Calculated properties

TiReSe4 [#187] was studied in r2SCAN (remark: another spin order may be lower), where its net moment equals 0.85 μB/formula unit.
Sn4Sb2P [#166] was studied in r2SCAN+rVV10, where its total magnetic moment per formula unit equals 0.00 μB.
Bi3GaSe6 [C2/m] was studied in r2SCAN+rVV10, where its total spin moment per formula unit equals 0.00 μB.
NbNi7 [#225] was studied in PBEsol (remark: another spin order may be lower), where its magnetic moment equals 0.77 μB per formula unit.